{"formula": "Ti2S3Te", "sg": "P3m1", "xc": "r2SCAN+D3(BJ)", "unit cell volume [Å³]": 125.9, "number of formula units Z": 1}
{"formula": "lead tin oxide (PbSn3O8)", "sg": "Cmmm", "xc": "PBEsol", "unit cell volume (Z = 2) [Å³]": 304.2}
{"formula": "samarium molybdenum manganese germanide (Sm2MoMn3Ge4)", "sg": "Pm", "xc": "r2SCAN", "unit-cell volume (10 atoms) [Å³]": 192.6}
{"formula": "CrSBr", "sg": "Pmmn", "xc": "r2SCAN", "unit cell volume [Å³]": 141.2, "number of atoms in the cell": 6, "volume per atom [Å³]": 23.53}
{"formula": "BAl3As4", "sg": "R3m", "xc": "PET-OMAD-S (machine-learned potential)", "unit-cell volume (hexagonal axes) [Å³]": 494.5, "number of atoms in the cell": 24, "volume per atom [Å³]": 20.60}
{"formula": "Zr4N4BrClI2", "sg": "Fmm2", "xc": "rev-vdW-DF2", "volume of the unit cell [Å³]": 1084, "number of formula units Z": 4}
{"formula": "Nb2AlN", "sg": "P63/mmc", "xc": "MACE-MPA-0 (machine-learned potential)", "remark": "doubtful: it relaxed to a cell whose proportions differ from the given one's by over 8%", "unit cell volume (Z = 2) [Å³]": 113.1}
{"formula": "Tl2PbAt4", "sg": "Cmmm", "xc": "r2SCAN+rVV10", "unit cell volume (Z = 2) [Å³]": 669.8}